formula; space group; method; density of states at the Fermi level [per eV per atom]
Hf2V4Al3C3; C2/c; r2SCAN; 0.50
Cu6ZnGa3; #11; r2SCAN; 0.25
Ba3BiSn2O9; #164; r2SCAN; 0.083
beta″-MgAl3; -; r2SCAN; 0.33
Ag5Br7; #2; r2SCAN+rVV10; 0.57
Mg5Au3Zn; #193; r2SCAN; 0.30
Sr3NiIr2O9; #164; r2SCAN+U; 0.19
ScGa2; #141; r2SCAN; 0.52